Computed values

Compound, Space group, Theory, Remark, Net moment per formula unit [μB]
Ca2Mg2(CN2)N2, Pnma, DFT-HSE06, -, 0.00
alpha-strontium hafnium selenide, -, r2SCAN+rVV10, -, 0.00
Fe3Ir, P4/mmm, DFT-r2SCAN, -, 9.54
CsTbS2, R-3m, HSE06+SOC, other calculations of this phase find no net moment, 5.93
Cr7Ni, Im-3m, DFT (LDA), -, 0.00
In4Se3S3, P3m1, r2SCAN+rVV10, -, 0.00
Mo3Co, Pm-3n, vdW-DF-C09, -, 0.99
HfVO4, Pmc21, rSCAN, another spin order may be lower, 1.00